Computed values

formula	symmetry	functional	remark	result
Hf2ON2	P-3m1	r²SCAN	-	magnetic moment 0.00 μB per formula unit
ZrVO4	Pnna	PBE+U	another spin order may be lower	total spin moment per formula unit 1.00 μB